First-principles data

tetragonal Ag4WO4 (I4/mmm) was studied in DFT-PBE (remark: doubtful: it includes the strain energy of another functional's geometry), where its heat of formation equals -0.64 eV/atom. Within DFT-r2SCAN, InPb (R-3m) is found to have a resistivity ρ at 300 K of 24.5 μΩ cm.